Simulation summary

Formula  Space group  System  Method  Remark  Result
Ba2Mg(BO3)2  R-3m  Ba vacancy  r2SCAN with HSE06 band edges  further charges may be stable  (-/2-) charge transition level above the VBM 1.49 eV; (-/2-) charge transition level below the CBM 5.12 eV
monoclinic La3Pd4Ag2  C2/m, no. 12  -  r2SCAN  -  ε2^inter(0.5 eV) 58; ε2^inter(0.75 eV) 36; ε2^inter(1 eV) 29; ε2^inter(1.25 eV) 23; ε2^inter(1.5 eV) 19; ε2^inter(2 eV) 14
La4Te3S  R-3m  -  r2SCAN+rVV10  -  reflectivity (450 nm) 15 %; reflectivity (550 nm) 19 %; reflectivity (633 nm) 23 %; reflectivity (650 nm) 26 %
rhombohedral Na2InIrS4  R-3m, no. 166  -  r2SCAN  -  G-modulus 40 GPa; Young's modulus 99 GPa
hexagonal KCr3Se3  P63/m, no. 176  -  r2SCAN  without LO-TO splitting  ω_max(Γ) 277 cm-1
orthorhombic CoPt5  Cmmm, no. 65  -  r2SCAN  -  magnitude of ms(Co) with SOC 2.31 μB; net spin moment μS from a spin-orbit calculation 3.37 μB per formula unit
cubic Y2(CO3)3  I213, no. 199  point defect Cu_i  r2SCAN with HSE06 band edges  further charges may be stable  number of unpaired electrons in the +3 charge state 0.00; number of unpaired electrons in the +2 charge state 1; number of unpaired electrons in the +1 charge state 0.00; number of unpaired electrons in the -1 charge state 0.00
monoclinic BaV3O8  P21/m, no. 11  temperature: 300 K  r2SCAN+U  -  median velocity of phonons carrying heat along the worst-conducting direction 1.4 km/s
hexagonal HfAsH  P-6m2, no. 187  -  r2SCAN  -  shortest Hf–H bond length 2.08 Å; shortest Hf–As bond length 2.75 Å
rhombohedral Ge3Si11  R3m, no. 160  uniaxial [1-100] strain of +1.6%  Tersoff (force field)  -  volume per atom 20.7 Å³/atom
hexagonal Ba5Bi3  P63/mcm, no. 193  -  r2SCAN  -  heat of formation -1.15 eV atom⁻¹
Ca(V0.75Al0.25)2O4  P21/c, no. 14  random solid solution  r2SCAN+U  -  volume per atom 10.3 Å³/atom
tetragonal BaCu2Bi2  P4/nmm, no. 129  -  r2SCAN+rVV10  -  Drude plasma energy ħΩ_p 4.39 eV; rms Fermi velocity ⟨v_F²⟩^(1/2) 7.67 ×10⁵ m/s; product of resistivity and mean free path 21.2 ×10⁻¹⁶ Ω m²; lowest plasma frequency ωp 2.21 eV; maximum Drude plasma frequency 5.14 eV; resistivity × MFP along the best axis 15.9 ×10⁻¹⁶ Ω m²
monoclinic CaPb2SnBr8  P2/m, no. 10  -  r2SCAN + SOC  -  valence-band spin-splitting energy 0.00 meV; linear spin-splitting coefficient for holes 0.00 eV Å; spin-orbit-induced spin splitting in the conduction band 0.00 meV; k-linear conduction-band spin-splitting coefficient 0.00 eV Å
rhombohedral Zn3MoO6  R3, no. 146  -2% isotropic strain within the (0001) plane  HSE06  -  calculated Eg^dir 3.194 eV
Ru(0001) [P63/mmc]/Y2SiO5(11-1) [C2/c]  -  -  r2SCAN+rVV10  this method failed a lab check: work of separation  work of separation 1.28 J/m^2